NaHgPO$_{4}$ (No. 63); r2SCAN; formation energy: -1.89 eV per atom
LiSc$_{5}$Zr$_{3}$N$_{9}$ (No. 8); r2SCAN; formation energy: -2.01 eV per atom
Nb$_{5}$MoRu$_{4}$ (No. 123); WC (remark: doubtful: it includes the strain energy of another functional's geometry); formation energy: -0.19 eV per atom
BaBeH4 (P42/nmc); r2SCAN; formation energy: -0.52 eV per atom
HfZrO (No. 156); r2SCAN; formation energy: -1.89 eV per atom
HfMoSb4 (Cm); HSE06; formation energy: -0.28 eV per atom
Ag2InSnSe4 (Pmn21); r2SCAN+rVV10; formation energy: -0.34 eV per atom
Ti$_{3}$N (No. 65); HSE06; formation energy: -1.06 eV per atom
Sc$_{2}$SnO (No. 62); r2SCAN; formation energy: -1.94 eV per atom
HfTaNb (No. 74); r2SCAN; formation energy: 0.07 eV per atom
MnFe$_{3}$Al$_{4}$ (No. 123), without spin polarization; r2SCAN; formation energy: -0.01 eV per atom
CaBe$_{2}$As$_{2}$ (No. 164); r2SCAN; formation energy: -0.76 eV per atom
Na$_{2}$PtIn (No. 194); r2SCAN; formation energy: -0.38 eV per atom
(HBr)(HI) (No. 8); r2SCAN+rVV10; formation energy: -0.12 eV per atom
K$_{4}$IO$_{5}$ (No. 79); r2SCAN; formation energy: -1.28 eV per atom
CaAlAsO (No. 186); SevenNet-0 (machine-learned potential); formation energy: -1.81 eV per atom
PdAl2 (R3), no spin; r2SCAN; formation energy: -0.66 eV per atom
KMn4As3 (P4/mmm); PET-OMat-S (machine-learned potential) (remark: doubtful: it relaxed to a cell whose proportions differ from the given one's by over 8%); formation energy: -0.23 eV per atom
In$_{5}$N$_{2}$As$_{2}$Sb (No. 8); PET-MAD-S 1.6 (machine-learned potential); formation energy: -0.06 eV per atom
NbRhIrGa (No. 119); r2SCAN; formation energy: -0.66 eV per atom
AgTaF$_{6}$ (No. 132); vdW-DF (remark: doubtful: it includes the strain energy of another functional's geometry); formation energy: -3.01 eV per atom
Na$_{2}$PtH$_{2}$F$_{8}$ (No. 12); r2SCAN; formation energy: -2.11 eV per atom
V$_{2}$ZnO (No. 63); N12 (remark: doubtful: it includes the strain energy of another functional's geometry); formation energy: -0.94 eV per atom
WNbMoAl (No. 99); MACE-MPA-0 (machine-learned potential); formation energy: -0.03 eV per atom
Sc$_{2}$NbCrC$_{3}$ (No. 63); r2SCAN; formation energy: -0.55 eV per atom
Cd$_{4}$S$_{2}$SeTe (No. 160); SCAN (remark: doubtful: it includes the strain energy of another functional's geometry); formation energy: -0.65 eV per atom
Ta$_{3}$Mo (No. 129); r2SCAN; formation energy: -0.11 eV per atom
MoCoRh5Ge (Pmmm); PET-OMat-S (machine-learned potential); formation energy: -0.23 eV per atom
Ni2PtAl3 (P4/mmm); r2SCAN; formation energy: -0.77 eV per atom
WTiSn2Se8 (C2/m); r2SCAN; formation energy: -0.56 eV per atom
rhombohedral Bi (R-3m); r2SCAN; formation energy: 0.00 eV per atom
BP0.476As0.524O4 (I-4), random alloy; r2SCAN; formation energy: -2.13 eV per atom